Task: estimate the HSE06+D3(BJ) result for TiSn₂S₃Se₃ in No. 156.
Answer: elastic modulus C13 15.50 GPa, elastic modulus C33 46.07 GPa, elastic modulus C44 14.44 GPa and Poisson's ratio νH in the Hill approximation 0.234

Task: estimate the rVV10 result for Sc₂H₂ClBr₃ in No. 156.
Answer: elastic modulus C13 9.52 GPa, elastic modulus C33 39.40 GPa, elastic modulus C44 6.93 GPa and Poisson's ratio νH in the Hill approximation 0.274

Task: estimate the PBEsol result for ScLuO₃ in No. 194.
Answer: elastic modulus C13 112.2 GPa, elastic modulus C33 236.9 GPa, elastic modulus C44 82.38 GPa, Poisson's ratio νH in the Hill approximation 0.311, aggregate compressional wave velocity VP 6.230 km s⁻¹ and polycrystalline shear wave velocity 3.263 km s⁻¹

Task: estimate the PBEsol result for PdRuSc₂ in No. 123.
Answer: elastic modulus C13 92.56 GPa, elastic modulus C33 227.7 GPa, elastic modulus C44 54.94 GPa, Poisson's ratio νH in the Hill approximation 0.307, aggregate compressional wave velocity VP 5.492 km s⁻¹ and polycrystalline shear wave velocity 2.898 km s⁻¹

Task: estimate the PBEsol result for CaSrLi₂As₂ in No. 164.
Answer: elastic modulus C13 25.40 GPa, elastic modulus C33 62.97 GPa, elastic modulus C44 39.00 GPa, Poisson's ratio νH in the Hill approximation 0.181, aggregate compressional wave velocity VP 5.001 km s⁻¹ and polycrystalline shear wave velocity 3.121 km s⁻¹

Q: What does BEEF-vdW give for Sr2SeI2 in R-3m?
A: The elastic modulus C13 is 6.73 GPa, the elastic modulus C33 is 17.68 GPa, the elastic modulus C44 is 4.18 GPa and the Poisson's ratio νH in the Hill approximation is 0.272.

Task: estimate the r2SCAN+D3(BJ) result for Ca2MnO3Br in P4/nmm (remark: not the ground state).
Answer: elastic modulus C13 29.01 GPa, elastic modulus C33 47.57 GPa, elastic modulus C44 28.25 GPa, maximum atom-resolved spin moment 3.341 μ_B and Poisson's ratio νH in the Hill approximation 0.229

Task: estimate the PBEsol result for NiPd₂Pt₂Fe₅ in No. 99.
Answer: elastic modulus C13 160.0 GPa, elastic modulus C33 308.5 GPa, elastic modulus C44 122.8 GPa, maximum atom-resolved spin moment 2.920 μ_B, Poisson's ratio νH in the Hill approximation 0.296 and aggregate compressional wave velocity VP 5.345 km s⁻¹

Q: What does PBEsol give for GaZnPdPt in No. 99?
A: The elastic modulus C13 is 160.8 GPa, the elastic modulus C33 is 214.7 GPa, the elastic modulus C44 is 64.50 GPa, the Poisson's ratio νH in the Hill approximation is 0.366, the aggregate compressional wave velocity VP is 4.450 km s⁻¹ and the polycrystalline shear wave velocity is 2.046 km s⁻¹.

Task: estimate the BEEF-vdW result for LuKTe₂ in No. 166.
Answer: elastic modulus C13 16.75 GPa, elastic modulus C33 48.63 GPa, elastic modulus C44 19.29 GPa, Poisson's ratio νH in the Hill approximation 0.236, aggregate compressional wave velocity VP 3.134 km s⁻¹ and polycrystalline shear wave velocity 1.843 km s⁻¹

Q: What does PBEsol give for VCuAl in I4mm?
A: The elastic modulus C13 is 140.2 GPa, the elastic modulus C33 is 187.0 GPa, the elastic modulus C44 is 137.1 GPa, the Drude ħω_p (rms average over x, y and z) is 3.585 eV, the unscreened plasma energy in the basal plane is 3.885 eV and the intraband plasma frequency ωp (E ∥ c) is 2.894 eV.

Task: estimate the r2SCAN result for TlRbGe₂Cl₆ in No. 146 (remark: doubtful: it relaxed to a cell whose proportions differ from the given one's by over 8%).
Answer: elastic modulus C13 6.28 GPa, elastic modulus C33 8.45 GPa, elastic modulus C44 5.19 GPa, Poisson's ratio νH in the Hill approximation 0.378, aggregate compressional wave velocity VP 1.810 km s⁻¹ and polycrystalline shear wave velocity 0.801 km s⁻¹